At the DFT-r2SCAN level, orthorhombic KLiGeO3 (space group #63) shows a calculated minimum direct energy gap of 4.30 eV.

According to r2SCAN+rVV10, tetragonal ordered Tl2Te0.5Se2.5 (space group #87) has a reflectance at 450 nm of 58 %, a reflectance at 550 nm of 67 %, a reflectance at 633 nm of 67 % and a reflectance at 650 nm of 66 %.

According to r2SCAN with spin–orbit coupling, n-type conduction in triclinic Pb2AuI7 (lead gold iodide) (space group #2) (remark: The undoped crystal's own electrons and holes change the coefficient by 10 μV/K or more up to 10¹⁹ per cm³ at 900 K, and the second set's often at heavier doping and lower temperature too. Those values hang on the gap, and on giving electrons and holes the same relaxation time. r2SCAN usually makes a gap too narrow. HSE06 gives these bands a gap of 1.29 eV) has a Seebeck coefficient at 300 K and a carrier concentration of 1e+18 cm⁻³ of -636 μV K⁻¹, a Seebeck coefficient at 300 K and a carrier concentration of 1e+19 cm⁻³ of -438 μV K⁻¹, a Seebeck coefficient at 300 K and a carrier concentration of 1e+20 cm⁻³ of -244 μV K⁻¹ and a Seebeck coefficient at 300 K and a carrier concentration of 1e+21 cm⁻³ of -65 μV K⁻¹.

According to r2SCAN+rVV10, the β-WP2(010)/rock-salt HoAs(100) interface has a work of separation per unit area of 0.90 J/m², a minimum atom–atom distance between film and substrate of 2.32 Å and a Φ(film) − Φ(substrate) of 0.86 eV.

According to DFT-r2SCAN, tetragonal Ca2TiIr4Si3 (calcium titanium iridium silicide) (space group #115) has a reflectance dip wavelength of 480 nm and a R at the reflectance dip of 42 %.

According to DFT-HSE06, a substitutionally disordered alloy of Sc3.75As0.25C3 (space group #220) has a calculated energy gap of 1.18 eV.

At the DFT-r2SCAN level, tetragonal PtInSb (platinum indium antimonide) (space group #129) shows a bare intraband plasma frequency ħω_p of 5.57 eV, a smallest principal value of unscreened ħω_p of 4.74 eV, a lowest volume plasmon energy Ep of 13.85 eV, a negative of the ratio of the real to the imaginary part of the permittivity at 633 nm of 0.09, a solar absorptance αs (opaque) of 40 % and a visible light transmittance of a 10 nm film of 29 %.

According to r2SCAN+rVV10, the orthorhombic ScGe2(010)/tetragonal Sr3Ti2O7(001) interface, lattice match 2 has a minimum atom–atom distance between film and substrate of 2.02 Å and a dipole-induced potential shift at the interface of 1.62 eV.

According to DFT-r2SCAN, orthorhombic YIrGa4 intermetallic (space group #51) has an ε1 at 633 nm of 7.3 and an ε″(633 nm) of 32.

According to DFT-r2SCAN, YRu2Ge2 (space group I4/mmm) has a critical temperature for superconductivity with Coulomb parameter μ* = 0.10 of 0.00 K and a critical temperature for superconductivity with Coulomb parameter μ* = 0.16 of 0.00 K.

At the optB88-vdW level, orthorhombic Pt2Au intermetallic (space group #69) shows an average DOS within approximately ±0.4 eV of the Fermi level of 1.100 states/eV per atom.

According to r2SCAN+rVV10, C8H16Au2N8Zn (space group C2/m) has a stiffness matrix element C46 of -1.1 GPa.

According to DFT-r2SCAN, La2ScIn2 (space group C2/m) has an average QTAIM charge of La of 1.22 e, an average QTAIM charge of Sc of 1.26 e and an average QTAIM charge of In of -1.85 e.

At the DFT-r2SCAN level, amorphous Fe0.55P0.19Co0.18B0.08 (remark: a learned potential made the glass; this method failed its lab check) shows a vibrational contribution to the thermal conductivity at 300 K of 0.81 W m⁻¹ K⁻¹.

At the DFT-r2SCAN level, monoclinic HfNiZn11 intermetallic (space group #12) shows a bare intraband plasma frequency ħω_p of 4.91 eV, a smallest principal value of unscreened ħω_p of 4.38 eV, a lowest volume plasmon energy Ep of 13.16 eV, a solar absorptance αs (opaque) of 37 %, a visible light transmittance of a 10 nm film of 21 % and a width of the hyperbolic frequency range of 0.00 eV.

According to r2SCAN+U, monoclinic BaCo3(P2O7)2 (space group #14) (at 300 K) has a frequency at 50% cumulative lattice thermal conductivity for 100 nm grains of 58 cm-1 and a frequency at 90% cumulative lattice thermal conductivity for 100 nm grains of 204 cm-1.